Formula & Symmetry & Functional & Remark & Result \\
\hline
As3AlB2N6 & Amm2 & rev-vdW-DF2 & - & cell volume 327.4 Å³; number of atoms in the cell 24 \\
EuMn₂As₂ (europium manganese arsenide) & P3̄m1 & r2SCAN meta-GGA & - & unit cell volume 111.1 Å³; number of atoms in the cell 5; volume per atom 22.21 Å³ \\
K₂BaSrI₆ (potassium barium strontium iodide) & R3 & DFT (PBEsol) & - & cell volume (hexagonal axes, 30 atoms) 1454 Å³ \\
rutile chromium dioxide & P4₂/mnm & r2SCAN meta-GGA & - & volume of the unit cell (6 atoms) 56.46 Å³ \\
La2CuO4 & Cmce & r2SCAN meta-GGA & - & cell volume V (Z = 4) 381.6 Å³ \\
Gd₂CoGe₂ (gadolinium cobalt germanide) & C2/m & PBE+U & - & volume of the unit cell 410.6 Å³; number of atoms in the cell 20 \\
ordered PdGe₀.₅Si₀.₅ & Pmn2₁ & DFT (PBEsol) & - & unit cell volume 121.4 Å³; number of atoms in the cell 8 \\
MgZn2S2Te & Imm2 & PET-OMat-S (machine-learned potential) & - & unit cell volume (Z = 2) 290.8 Å³ \\
rock-salt indium(III) nitride & Fm3̄m & PET-OMat-S (machine-learned potential) & - & cell volume (8 atoms) 104.8 Å³; volume per atom 13.10 Å³ \\
intermetallic Fe₂CuAl₂Ga & I4/mmm & DFT (PBEsol) & - & unit cell volume (Z = 4) 286.3 Å³ \\
SrO₂ (strontium peroxide) & Pnma & r2SCAN meta-GGA & - & unit-cell volume 182.4 Å³; number of formula units Z 4 \\
Si₅C₆ & R3̄c & HSE06 hybrid DFT & - & cell volume V (hexagonal axes, Z = 6) 673.9 Å³ \\
LiTiO(AsO₄) (lithium titanyl arsenate) & Pnma & r2SCAN meta-GGA & - & volume of the unit cell 369.0 Å³; number of atoms in the cell 32 \\
C & Fd-3m & DFT (PBEsol) & - & unit cell volume (8 atoms) 44.78 Å³ \\
natrite (soda ash) & - & DFT (PBEsol) & - & conventional cell volume 274.5 Å³; number of formula units Z 4 \\
CsCl-type cesium iodide & - & DFT (PBEsol) & - & cell volume (2 atoms) 91.31 Å³; volume per atom 45.65 Å³ \\
Rb₂AgAuCl₆ (rubidium silver gold chloride) & C2/m & r2SCAN+rVV10 & - & unit cell volume (20 atoms) 546.8 Å³; volume per atom 27.34 Å³ \\
BaAg₄Sb₂ (barium silver antimonide) & P4₂/mnm & WC & - & unit cell volume (14 atoms) 329.5 Å³; volume per atom 23.54 Å³ \\
intermetallic MnFe₃PtNi & Pmm2 & r2SCAN meta-GGA & doubtful & unit-cell volume (Z = 1) 77.34 Å³ \\
In₂B₄NSb₅ & P3m1 & PET-OMAD-S (machine-learned potential) & - & cell volume (12 atoms) 237.7 Å³ \\
Ga₅Al₃N₆As₂ & P3m1 & r2SCAN meta-GGA & - & volume of the conventional unit cell 215.4 Å³; number of atoms in the cell 16 \\
intermetallic LaAu₂Al & R3̄m & r2SCAN meta-GGA & - & volume of the conventional unit cell (hexagonal axes, 12 atoms) 272.5 Å³ \\
K₂CoH₇ (potassium cobalt hydride) & Imm2 & DFT (PBEsol) & - & unit-cell volume 258.8 Å³; number of atoms in the cell 20 \\
LuTeF & R3̄m & DFT (PBEsol) & - & cell volume (hexagonal axes) 404.5 Å³; number of formula units Z 6 \\
AuPbAs (gold lead arsenide) & P3m1 & TM & - & unit cell volume 70.22 Å³; number of formula units Z 1 \\
Be₂HgZnTeSe₃ & Cm & r2SCAN meta-GGA & - & conventional cell volume 732.3 Å³; number of formula units Z 4 \\
CdInS₂Cl & P2/m & DFT-LDA & - & unit-cell volume (5 atoms) 112.9 Å³ \\
SnGe₁₅ (tin germanide) & P3m1 & GFN1-xTB (tight binding) & - & conventional cell volume 396.4 Å³; number of formula units Z 1 \\
Cs₂PdSe₈ (cesium palladium selenide) & I4₁/acd & revTPSS & - & cell volume (88 atoms) 3049 Å³ \\
AgSe₃ (silver selenide) & Im3̄m & PET-OMat-S (machine-learned potential) & - & unit cell volume 171.8 Å³; number of atoms in the cell 8 \\
InGaN₂ (indium gallium nitride) & P3m1 & DFT (PBE) & - & conventional cell volume 56.03 Å³; number of formula units Z 1; volume per atom 14.01 Å³ \\
V5Co & P2/m & HSE06 hybrid DFT & - & volume of the conventional unit cell (Z = 1) 74.14 Å³; volume per atom 12.36 Å³ \\